DFT results

Within r²SCAN, NdCo12B6 in R-3m is found to have a plasma energy of 2.74 eV, a r.m.s. Fermi speed of 2.24 ×10⁵ m/s, a ρλ of 17.5 ×10⁻¹⁶ Ω m², a minimum plasma energy ħω_p of 2.43 eV, a highest plasma frequency ωp in any direction of 2.88 eV and an electrical resistivity times electron mean free path (ρ·λ) for transport along the best axis of 17.3 ×10⁻¹⁶ Ω m².
Within r2SCAN+rVV10, Y2Ni2S5 in Pnma is found to have a magnetization M of 0.00 μB per atom.
Within r2SCAN+rVV10, ordered TlBr0.5Cl0.5 in P4/mmm is found to have a Vzz(Br) of -0.039 ×10²¹ V/m², a bromine electric field gradient (EFG) asymmetry parameter of 0.00, a modulus of the bromine nuclear quadrupole coupling e²Qq/h of 0.293 MHz, a max. NQR freq. (Br) of 0.147 MHz, a Vzz(Cl) of 0.013 ×10²¹ V/m² and a chlorine electric field gradient (EFG) asymmetry parameter of 0.00.
A Dy substitutional on Ca in two-layer pseudowollastonite (CaSiO3) (at (0.09, 0.24, 0.5), Wyckoff 8f, defect E_form minimized over allowed chemical potentials) was studied in r2SCAN with HSE06 band edges, where its ΔEf(q = +1) with the Fermi energy at the VBM equals -4.20 eV and its ΔEf(q = -1) with the Fermi energy at the VBM equals 7.20 eV.
Ba2PF in P3m1 was studied in r2SCAN+rVV10, where its E_above_hull equals 118 meV atom⁻¹, its E_coh equals 4.47 eV per atom and its density ρ equals 4.14 g/cm3.
Within r2SCAN+rVV10 with HSE06 band edges, O on I's site in PtI3 in C2/c (site 8f at 0.14 0.1 0.12) is found to have a number of unpaired electrons in the 0 charge state of 1 and a number of unpaired electrons in the -1 charge state of 0.00.
Holes in CaMgO2 in Pnma was studied in r2SCAN with spin–orbit coupling, where its highest power factor normalised by the relaxation time at 300 K equals 24 ×10¹⁰ W/(m K² s), its highest power factor normalised by the relaxation time at 600 K equals 55 ×10¹⁰ W/(m K² s) and its highest power factor normalised by the relaxation time at 900 K equals 73 ×10¹⁰ W/(m K² s).
AgAlO2 in Pna21 was studied in r²SCAN, where its highest longitudinal piezoelectric constant e equals 0.58 C/m2, its largest longitudinal piezoelectric modulus d equals 7.9 pC/N, its highest shear-mode piezoelectric charge coefficient equals 11.7 pC/N, its magnitude of the hydrostatic piezoelectric coefficient dh equals 1.1 pC/N, its effective g33 along the optimum direction equals 90.1 mV m/N and its maximum k_t² equals 2.1 %.
Within r²SCAN, α-ThSi2-type LaGe2 (remark: metallic, and in good metals electrons carry most of the heat) is found to have a PBEsol Wiedemann-Franz electronic thermal conductivity κel at 300 K of 20 W/m-K, a Pugh's ratio B/G of 4.10, a P-wave velocity VP of 3.76 km s⁻¹, a sound velocity vT (shear mode) of 1.61 km s⁻¹, an average sound speed v_avg of 1.82 km s⁻¹, a Debye characteristic temperature of 188 K and a minimal lattice thermal conductivity (k_min) of 0.47 W/m-K.
Within LAK, B2Al2P3Sb in Cm (remark: doubtful: it includes the strain energy of another functional's geometry) is found to have a ΔEf of -0.23 eV per atom.
Within r²SCAN, Mg2AgAu in P4/mmm is found to have an ε″ (interband, 0.5 eV) of 36, an ε″ (interband, 0.75 eV) of 29, an ε″ (interband, 1 eV) of 28, an ε″ (interband, 1.25 eV) of 31, an ε″ (interband, 1.5 eV) of 20 and an ε″ (interband, 2 eV) of 9.8.
Ag2CuSnTe4 in Aem2 was studied in r²SCAN, where its mean density of states in a window of roughly ±0.4 eV centred on EF equals 0.468 states/eV per atom and its total-energy difference E − E(ordered I-42m) equals -5.488 meV atom⁻¹.
the interface of In0.9375Al0.0625As0.5P0.5 with InAs1−xPx (x = 0.625) (substrate: InAs0.375P0.625(001)) was studied in HSE06 with spin–orbit coupling, where its conduction band offset ΔEc (positive if lower in In0.9375Al0.0625As0.5P0.5) equals -0.028 eV, its valence band offset ΔEv (positive if lower in InAs0.375P0.625) equals 0.016 eV, its calculated energy gap of In0.9375Al0.0625As0.5P0.5 equals 0.952 eV and its calculated energy gap of InAs0.375P0.625 equals 0.940 eV.
FeCoNi3 in R3m (16 GPa) was studied in PBEsol+DMFT, where its largest long-lived d-shell local moment in the paramagnetic state equals 1.568 μB, its max. instantaneous d moment equals 2.268 μB and its quasiparticle mass enhancement factor m*/mb equals 2.387.
Within GGA-PBEsol, LaPtGa2 in Cmcm is found to have a ΔEf of -0.92 eV per atom.
A vacant Cd site in ordered Cd0.125Zn0.875Se in F-43m was studied in HSE, where its (2+/0) thermodynamic transition level above the valence band edge equals 0.44 eV, its (2+/0) thermodynamic transition level below the conduction band edge equals 1.78 eV, its (0/-) thermodynamic transition level above the valence band edge equals 0.71 eV, its (0/-) thermodynamic transition level below the conduction band edge equals 1.50 eV, its (-/2-) thermodynamic transition level above the valence band edge equals 0.78 eV and its (-/2-) thermodynamic transition level below the conduction band edge equals 1.44 eV.
Within r²SCAN, C5H6BiCl4N in Cc is found to have a powder SHG coefficient of 0.81 pm/V, a maximum SHG coefficient d for parallel pump and harmonic polarizations of 1.47 pm/V and a Miller's ratio of 0.075 pm/V.
Within PBEsol+DMFT, HfVW2N2 in Amm2 is found to have a largest long-lived d-shell local moment in the paramagnetic state of 0.188 μB, a max. instantaneous d moment of 1.789 μB and a quasiparticle mass enhancement factor m*/mb of 1.104.
Within r²SCAN, Na2Li2TcO4 in C2/m is found to have a calculated minimum direct band gap of 1.70 eV.
Within HSE, a Ge substitutional on Si in amorphous SiNO (atomic ratio Si:N:O = 40:40:20) (remark: this method missed its lab check in oxides; a learned potential made the glass; only 2 of 6 sites gave a value) is found to have a σ of the vertical level E − EV over sites, q = -2 → -1 of 0.02 eV.
CsTi3O(PO4)(P2O7)2 in Cm was studied in r²SCAN (remark: signs depend on the cell's orientation), where its Pockels tensor component r11 (electronic part) equals -1.71 pm/V, its Pockels tensor component r21 (electronic part) equals 1.13 pm/V, its Pockels tensor component r42 (electronic part) equals -0.34 pm/V, its Pockels tensor component r62 (electronic part) equals 1.15 pm/V, its Pockels tensor component r23 (electronic part) equals -0.33 pm/V and its Pockels tensor component r51 (electronic part) equals -0.36 pm/V.
Within HISS, Ta3W2Mo in Cmmm is found to have a mean density of states in a window of roughly ±0.4 eV centred on EF of 0.541 states/eV per atom and a highest Γ-point phonon frequency of the simulation cell of 245.4 cm⁻¹.
Within r2SCAN+rVV10, Ba3GeS5 in I4/mcm is found to have a square root of the per-axis mean-square displacement (MSD) of Ba at 298 K of 0.110 Å, a square root of the per-axis mean-square displacement (MSD) of Ge at 298 K of 0.090 Å and a square root of the per-axis mean-square displacement (MSD) of S at 298 K of 0.124 Å.
Within rMGGAC, Sn3Sb2Se6 in P-31m (shear strain of +2.25% between the [11-20] and [0001] directions) is found to have a calculated band gap of 0.00 eV.